At the r2SCAN+rVV10 level, NaSrP (space group P-62m) shows an enthalpy of formation of -1.00 eV per atom.
According to DFT-r2SCAN, AlGaSe5 (space group I-4) has an enthalpy of formation of -0.56 eV per atom.